compound & space group & case & functional & remark & result \\
\hline
AsCa₄OP & I4mm, no. 107 & - & r2SCAN & - & total (electronic + ionic) dielectric constant 23 \\
GaNTi₆ & R-3, no. 148 & - & PBEsol & - & volume 15 A^3/atom \\
AgCoO₄Rb₂ & Amm2, no. 38 & - & r2SCAN+U shifted to the HSE06 gap & - & E_onset (direct absorption, α = 1/μm) 2.85 eV; calculated E_onset − Eg 0.07 eV; E_onset (direct absorption, α = 10/μm) 3.71 eV; α_dir(589 nm) 0.00 per μm; limiting efficiency of a 0.5-micrometre-thick solar cell based on the direct absorption spectrum 6.0 % \\
CaPt & P63/mmc & - & r2SCAN & metallic, and in good metals electrons carry most of the heat & ratio of bulk modulus to shear modulus 2.35; longitudinal sound velocity 3.73 km s⁻¹; S-wave velocity VS 1.95 km s⁻¹; Debye velocity 2.18 km s⁻¹; Debye temperature 224 K; lower limit of lattice thermal conductivity 0.51 W m-1 K-1 \\
AsCl₆CuFr₂ & Fm-3m, no. 225 & - & r2SCAN+rVV10 & - & Cu–Cl nearest-neighbor distance 2.52 Å; As–Cl nearest-neighbor distance 2.55 Å; Fr–Cl nearest-neighbor distance 3.59 Å \\
AsPt & P-3m1, no. 164 & - & r2SCAN & - & E_f -0.4 eV/atom \\
Au₃La₃Zn₈ & Immm, no. 71 & - & r2SCAN & - & average Bader volume of La 22.2 Å^3; average Bader volume of Au 23.9 Å^3; average Bader volume of Zn 17.2 Å^3 \\
Sc4Ag & I4/mmm & - & r2SCAN & - & Sc 3d orbital occupancy per atom 1.8; occupied Sc 3d band centre relative to EF -1.01 eV; Ag 4d orbital occupancy per atom 9.7; occupied Ag 4d band centre relative to EF -5.37 eV \\
Ga₂La₈Ru & C2/m, no. 12 & - & r2SCAN & - & ωp 2.32 eV; rms band velocity at the Fermi level 2.86 ×10⁵ m/s; figure of merit ρ0λ 28.0 ×10⁻¹⁶ Ω m²; lowest plasma frequency ωp 2.09 eV; largest principal plasma frequency 2.63 eV; product of bulk resistivity and mean free path (ρ0λ) along the optimal axis 22.7 ×10⁻¹⁶ Ω m² \\
Hf4MgC2As & P-6m2 & +0.8% uniaxial strain along [0001] & r2SCAN & - & volume 17 A^3/atom \\
F₇O₅V₄ & P1, no. 1 & - & r2SCAN+U & - & hole mass 22° off the bc-plane normal 16 m₀; hole effective mass at 21° from the b axis 38 m₀ \\
Al₃Nb₁₂Sn & Pmmm, no. 47 & neutral niobium-on-aluminum antisite defect (site 2 of 2), simulation box of 32 atoms & r2SCAN & - & N(E) within ~0.4 eV of EF 0.994 states/eV per atom \\
NaSe₆U₂ & Immm, no. 71 & - & r2SCAN+rVV10 & - & average Bader volume of Na 10.1 Å^3; average Bader volume of U 19.7 Å^3; average Bader volume of Se 29.7 Å^3 \\
AuNi/amorphous ZrO₂ & - & - & r2SCAN & a learned potential made the glass & vacuum work function of the electrode cleaved from the insulator 4.81 eV; W_sep (unrelaxed) 1.24 J/m² \\
CrGeNO & Pmc2₁, no. 26 & - & r2SCAN & - & Néel temperature 881 K; T_MFA 2390 K; paramagnetic Curie temperature θp -3050 K; spin wave (SW) bandwidth WSW 268 meV; highest magnon speed 86 km s⁻¹ \\
Al₃CoY₂ & R-3m, no. 166 & - & r2SCAN & - & paramagnetic Curie temperature θp 35 K \\
CoNbTe₂ & P2₁/c, no. 14 & - & r2SCAN+rVV10 & - & mean Bader effective charge QB of Co -0.18 e; mean Bader effective charge QB of Nb 1.12 e; mean Bader effective charge QB of Te -0.47 e \\
GeTeZr & P4/nmm, no. 129 & holes & r2SCAN + SOC & The undoped crystal's own electrons and holes change the coefficient by 10 μV/K or more up to 10²¹ per cm³ at 300 K, up to 10²¹ at 600 K and up to 10²¹ at 900 K, and the second set's often at heavier doping and lower temperature too. Those values, of which some even have their sign reversed, hang on the overlap, and on giving electrons and holes the same relaxation time. r2SCAN can close a real gap. HSE06 gives these bands no gap & Seebeck coefficient S at T = 900 K and doping concentration 1e+21 cm⁻³ 7 μV K⁻¹ \\
Cu2PtGa & F-43m & - & r2SCAN & - & shortest Cu–Cu distance 2.58 Å; Cu–Ga nearest-neighbor distance 2.58 Å; Cu–Pt nearest-neighbor distance 2.58 Å \\
inverse Heusler CoFe₂Ge & - & - & PBEsol & - & volume 11 A^3/atom \\
amorphous Al49Si34La17 oxynitride with 8% N & - & - & r2SCAN+rVV10 & a learned potential made the glass & mass density (ρ) 3.605 g/cm³; Young's modulus E 103.945 GPa; ⟨CN_cation⟩ 4.704; mean bond distance 1.946 Å; formation energy E_f -3.057 eV/atom \\
Mg4MnO5 & C2/m & (101) surface, ending in Mg4MnO5 over Mg4MnO5 & r2SCAN+U & - & local magnetic moment of the topmost Mn atoms 4.21 μB \\
IrRu₅Ti₆ & Immm, no. 71 & - & r2SCAN & - & Ti 3d orbital occupancy per atom 2.8; occupied Ti 3d band centre relative to EF -3.06 eV; Ru 4d orbital occupancy per atom 7.4; occupied Ru 4d band centre relative to EF -3.31 eV; Ir 5d orbital occupancy per atom 7.9; occupied Ir 5d band centre relative to EF -4.17 eV \\
CuIO₆Sr & P312, no. 149 & - & SevenNet-0+D3(BJ) (machine-learned potential) & - & frequency of the lowest Γ-point optical mode (negative values denote imaginary frequencies) 111.2 1/cm \\
BaCrF₆In & P3m1, no. 156 & - & r2SCAN+U & - & calculated Eg 3.0 eV \\
LiIn5I6 & C2/m & - & r2SCAN+rVV10 & - & Li–I nearest-neighbor distance 2.92 Å; In–I nearest-neighbor distance 3.25 Å \\
HfZrO₄ (hafnium zirconate) & Pc, no. 7 & fluorine–silicon complex (F_O–Si_Hf), ordered alloy structure & HSE06 & - & binding energy Eb (> 0 is attractive) for Fermi level at the host's own trapped hole's level 0.13 eV; binding energy Eb (> 0 is attractive) for Fermi energy at mid-gap 0.81 eV; binding energy Eb (> 0 is attractive) for neutral pair from neutral constituents 0.79 eV \\
C6H7NS3 & P21/m & - & LDA & doubtful: it includes the strain energy of another functional's geometry & E_f 0.0 eV/atom \\
Bi₂SSb₂Se₂ & R-3m, no. 166 & - & r2SCAN+D4 & - & E_f -0.3 eV/atom \\
Cd₂MgS₃ & P-3m1, no. 164 & - & r2SCAN & - & volume 19 A^3/atom \\
C₂GeTi₃ MAX phase & - & - & the RPA on formation and cohesion (on r2SCAN's orbitals) & - & RPA atomization energy per atom 6.20 eV/atom \\
a-(SiO₂)₀.₆₃(B₂O₃)₀.₂₀₅(P₂O₅)₀.₁₆₄ & - & - & r2SCAN+rVV10 & a learned potential made the glass & harmonic cV at 500 K 1.02 J/g·K; harmonic cV at 600 K 1.09 J/g·K \\